Calculated properties

crystal & space group & case & method & remark & result & measured \\
\hline
RuNdSi & P4/nmm, No. 129 & - & r²SCAN & - & ρλ along the worst axis 18.0 ×10⁻¹⁶ Ω m² & - \\
ZrTiTa2Si2 & P4mm & - & PBEsol & doubtful: the cell is unstable against strain in DFT & elastic stiffness constant C$_{11}$ 196.5 GPa; elastic stiffness constant C$_{12}$ 214.7 GPa; elastic stiffness constant C$_{13}$ 82.83 GPa; elastic stiffness constant C$_{33}$ 351.7 GPa; elastic stiffness constant C$_{44}$ 79.79 GPa & - \\
C$_{16}$H$_8$O$_{10}$V$_2$ & I4$_1$22, No. 98 & - & r2SCAN+rVV10 and HSE06 & - & maximum longitudinal piezoelectric stress coefficient 0.00 C/m2; maximum longitudinal piezoelectric strain coefficient 0.0 pC/N; largest piezoelectric shear constant d 1.8 pC/N; magnitude of the piezoelectric charge constant under hydrostatic pressure 0.0 pC/N; largest longitudinal open-circuit electric field per unit uniaxial stress 0.0 mV m/N; (k_t²)_max 0.0 % & - \\
ScRh$_3$(100) (Pm-3m)/MgSiAs$_2$(001) (I-42d) stack & - & - & r2SCAN+rVV10 & - & minimum distance across the interface d$_{min}$ 2.27 Å; dipole-induced potential shift at the interface 0.11 eV & - \\
RbNaGeO3 & Pna21 & - & r²SCAN & - & convex hull distance ΔE$_{hull}$ 0.0 meV per atom; cohesive energy of the solid 4.30 eV per atom; D$_{calc}$ 4.13 g/cm³ & - \\
manganese aluminum (MnAl) & Pmma, No. 51 & (101) surface plane, a half-occupied layer of Al termination above a half-occupied layer of Al and Mn & r²SCAN & - & mean in-plane tensile surface stress 1.0 N/m & - \\
PdSr$_2$Ba & Cmcm, No. 63 & - & HSE06 & - & DOS within ~0.2 eV of E$_F$ 0.490 states/eV per atom & - \\
triclinic Be$_{2}$GaVO$_{6}$ & P-1 & - & r²SCAN & - & formation energy -2.48 eV per atom & - \\
TaTi4Al5 & P4/mmm & - & SevenNet-0 (machine-learned potential) & without LO-TO splitting & top zone-centre optical mode 299 cm⁻¹ & - \\
AlAuNb$_6$ & Pm-3, No. 200 & - & r²SCAN & - & DOS at E$_F$ 1.35 per eV per atom & - \\
L12 Ni$_3$Mn & Pm-3m, No. 221 & - & r²SCAN & - & magnetisation μ$_{0M}$ 1.45 T; P(E$_F$) -30 % & saturation magnetisation 1.09 T (Cu3Au(L1_2) type, ordered, extrapolated to 0 K, highest reported value) \\
Zn$_4$Sc$_3$La & P4/mmm, No. 123 & - & r²SCAN & - & magnetisation μ$_{0M}$ 0.038 T; P(E$_F$) 19 % & - \\
CuRh2S3Se & Fd-3m & random alloy & r²SCAN & - & mean atomic volume 17.5 A^3/atom & - \\
ordered SrHf$_{0.5}$Ti$_{0.5}$O$_3$ & P4/mmm, No. 123 & at a pressure of 5 GPa & HSE06 & - & strong-absorption edge at α = 10 × 10⁴ cm⁻¹ 4.826 eV; R(589 nm) 12.13 %; refractive index n (λ = 589 nm) 2.069; extinction coefficient k at 589 nm 0.000; refractive index n (λ = 193 nm) 1.949; extinction coefficient k at 193 nm 0.745 & - \\
Cr$_2$Zn$_2$O$_7$ & C2/c, No. 15 & - & r2SCAN+U & - & K$_0$ 56 GPa & - \\
NpP$_2$BrO$_8$ & P-1, No. 2 & - & r²SCAN & - & mean atomic volume 16.6 A^3/atom & - \\